First-principles data

| formula | symmetry | system | functional | remark | result |
|---|---|---|---|---|---|
| HfMgO3 | No. 148 | neutral vacant Mg site, 70 atoms per supercell | r²SCAN | - | total magnetization of the cell 2 μ_B; largest on-site spin moment 0.385 μ_B |
| TaSbF10 | No. 2 | n-type carriers | r2SCAN with spin–orbit coupling | - | absolute Seebeck coefficient S(T = 600 K) at doping level N = 1e+18 cm⁻³ -624 μV K⁻¹; absolute Seebeck coefficient S(T = 600 K) at doping level N = 1e+19 cm⁻³ -426 μV K⁻¹; absolute Seebeck coefficient S(T = 600 K) at doping level N = 1e+20 cm⁻³ -233 μV K⁻¹; absolute Seebeck coefficient S(T = 600 K) at doping level N = 1e+21 cm⁻³ -70 μV K⁻¹ |
| Cd3YCs2F12 | No. 166 | - | r²SCAN | - | mean Bader atomic volume of cesium 42.5 Å^3; mean Bader atomic volume of yttrium 12.4 Å^3; mean Bader atomic volume of cadmium 13.6 Å^3; mean Bader atomic volume of fluorine 17.6 Å^3 |
| TiAuAgLi2S4 | No. 23 | - | SG4 | - | ε∞ (isotropic average) 6.181; isotropically averaged refractive index n(λ → ∞) 2.486 |
| Bi3Sr5Ba2O2 | No. 139 | - | r2SCAN+rVV10 | - | computed energy band gap 0.0 eV |
| Ca7LiGe3H3 | No. 62 | vacant H site, 4c lattice site at (0.25, 0.25, 0.04) in reduced coordinates | r2SCAN with HSE06 band edges | - | ε(0/+1) − Ev 0.46 eV; donor ionization energy (0/+1) 0.78 eV; acceptor ionization energy (-1/0) 1.19 eV; Ec − ε(-1/0) 0.05 eV |
| Mo2N | No. 166 | - | r²SCAN | - | unscreened free-electron (Drude) plasma energy 4.64 eV; minimum unscreened plasma energy over polarizations 3.90 eV; first (lowest) plasmon energy 13.22 eV; αs (opaque sample) 44 %; T_vis of a 10 nm film 21 %; energy width ΔE of the hyperbolic window 0.00 eV |
| cubic BiO2 | - | - | r2SCAN, from the Fermi surface | - | average plasma frequency 3.49 eV |
| thortveitite-type Sc2Si2O7 | - | Ir substitutional on Si, substituted fraction x = 1/8 | SevenNet-0 (machine-learned potential) | - | ΔE_sub 7.8 eV |
| SiTe2(01-11) on PbZrO3(011) | - | - | r2SCAN+rVV10 | this method failed a lab check: work of separation | work of separation 0.63 J m⁻² |
| L12 Zn3Ti | - | - | r²SCAN | - | lightness (L*) 71; a* (CIELAB colour) 7; b* (CIELAB color) 8; C* value in CIELAB color space 11 |
| SnGe12Si | R3m | at 8 GPa | r²SCAN | - | a-axis length 3.921 Å; unit-cell edge length c 67.39 Å; crystal density 5.654 g cm⁻³; mean nearest-neighbor separation 2.384 Å; minimum first-shell distance around Ge 2.337 Å; distance from Ge to its farthest first-shell neighbor 2.555 Å |